Calculated properties

Q: What does r2SCAN+rVV10 give for trigonal TaSeS (space group P3m1, No. 156)?
A: The unit cell volume is 62.22 Å³ and the number of formula units Z is 1.

Task: estimate the DFT (PBEsol) result for orthorhombic Rb2UO4 (rubidium uranate) (space group Cmmm, No. 65).
Answer: unit cell volume 326.4 Å³ and number of formula units Z 2

Task: estimate the HSE06+D3(BJ) result for rhombohedral CaZnAsCl (space group R-3m, No. 166).
Answer: conventional cell volume (hexagonal axes, Z = 6) 536.4 Å³

Task: estimate the DFT (r2SCAN) result for orthorhombic Ti3TaSi2 (space group Cmmm, No. 65).
Answer: unit-cell volume (12 atoms) 185.3 Å³

Q: What does r2SCAN+rVV10 give for hexagonal MnW7Se16 (space group P-6m2, No. 187)?
A: The cell volume (Z = 1) is 497.8 Å³.

Q: What does r2SCAN+rVV10 give for monoclinic RbB2F7 (space group C2/c, No. 15)?
A: The volume of the unit cell is 603.2 Å³ and the number of formula units Z is 4.

Q: What does r2SCAN+rVV10 give for Li2PdAu (space group Fm-3m)?
A: The unit-cell volume is 214.5 Å³ and the number of atoms in the cell is 16.

Task: estimate the r2SCAN+rVV10 result for tetragonal SmBiO2Br2 (space group P4mm, No. 99).
Answer: cell volume 122.3 Å³, number of atoms in the cell 6 and volume per atom 20.38 Å³

Task: estimate the r2SCAN+rVV10 result for rhombohedral Cs2MgZnCl6 (space group R-3m, No. 166).
Answer: cell volume (hexagonal axes) 1560 Å³ and number of formula units Z 6

Task: estimate the SevenNet-0 (machine-learned potential) result for tetragonal Li4ZrS4 (space group I-42m, No. 121).
Answer: conventional cell volume 405.8 Å³ and number of formula units Z 2

Q: What does DFT (PBE) give for trigonal Al8P3As2Sb3 (space group P3m1, No. 156)?
A: The volume of the unit cell is 397.2 Å³ and the number of formula units Z is 1.

Task: estimate the PET-OMat-S (machine-learned potential) result for hexagonal TaCrAlC (space group P63mc, No. 186).
Answer: volume of the conventional unit cell (8 atoms) 104.3 Å³

Q: What does HSE06+D3 give for Cl (space group P21/c) (remark: doubtful: it relaxed to a cell whose proportions differ from the given one's by over 8%)?
A: The cell volume V is 130.7 Å³, the number of atoms in the cell is 4 and the volume per atom is 32.67 Å³.

Q: What does EAM (force field) give for FeCo2Ni3 (space group P2/m)?
A: The volume of the unit cell is 66.42 Å³ and the number of atoms in the cell is 6.

Q: What does DFT (r2SCAN) give for orthorhombic Ti3Fe4Ge4 (space group Immm, No. 71)?
A: The cell volume (Z = 2) is 316.6 Å³.

Task: estimate the DFT (r2SCAN) result for rhombohedral BiMg2InO6 (space group R3, No. 146).
Answer: volume of the conventional unit cell (hexagonal axes) 352.8 Å³ and number of atoms in the cell 30

Task: estimate the DFT (r2SCAN) result for tetragonal CeFe8Rh4 (space group I4/mmm, No. 139).
Answer: unit cell volume 381.9 Å³, number of formula units Z 2 and volume per atom 14.69 Å³

Task: estimate the DFT (PBEsol) result for orthorhombic HfTi3O8 (space group Immm, No. 71).
Answer: unit cell volume 260.6 Å³ and number of formula units Z 2

Task: estimate the r2SCANh result for ZnO (zinc oxide).
Answer: unit cell volume 46.96 Å³ and number of atoms in the cell 4

Task: estimate the DFT (PBEsol) result for Mg2SnGeAs4 (space group I-4).
Answer: conventional cell volume (16 atoms) 416.8 Å³

Task: estimate the DFT (r2SCAN) result for Ir3NiSi2 (space group P-4m2).
Answer: unit cell volume (Z = 1) 85.44 Å³

Task: estimate the DFT (PBEsol) result for orthorhombic SnGeHf2O8 (space group Cmm2, No. 35).
Answer: cell volume V 282.4 Å³, number of formula units Z 2 and volume per atom 11.77 Å³

Q: What does PET-OMAD-S (machine-learned potential) give for Ge2BiGa3Se8 (space group C222)?
A: The cell volume is 647.2 Å³, the number of atoms in the cell is 28 and the volume per atom is 23.11 Å³.

Q: What does optB88-vdW give for tetragonal K2ScF5 (space group P4/mmm, No. 123)?
A: The unit cell volume (8 atoms) is 149.0 Å³.

Task: estimate the DFT (r2SCAN) result for orthorhombic Y3VB7 (space group Cmcm, No. 63).
Answer: unit cell volume (Z = 4) 516.6 Å³

Q: What does hybrid DFT (HSE06) give for monoclinic RbTlScInO4 (space group P2/m, No. 10)?
A: The volume of the unit cell (8 atoms) is 121.0 Å³ and the volume per atom is 15.13 Å³.

Q: What does r2SCAN+D3(BJ) give for monoclinic BiSbSeTe2 (space group P21/m, No. 11)?
A: The unit-cell volume is 320.1 Å³, the number of formula units Z is 2 and the volume per atom is 32.01 Å³.

Task: estimate the DFT (r2SCAN) result for KNd2CuS4 (space group Cmcm).
Answer: cell volume V 790.1 Å³ and number of formula units Z 4

Task: estimate the DFT (r2SCAN) result for trigonal Li2ThAs2 (space group P-3m1, No. 164).
Answer: unit cell volume (5 atoms) 111.9 Å³

Q: What does AM05 give for orthorhombic Si3CSn2 (space group Imm2, No. 44)?
A: The unit cell volume (12 atoms) is 245.5 Å³.

Q: What does DFT (r2SCAN) give for tetragonal Ti4In2C (space group I41/amd, No. 141)?
A: The volume of the conventional unit cell is 456.2 Å³ and the number of atoms in the cell is 28.

Task: estimate the DFT-LDA result for orthorhombic ordered ZrAl0.5In0.5 (space group Pmmm, No. 47).
Answer: volume of the unit cell 78.34 Å³ and number of atoms in the cell 4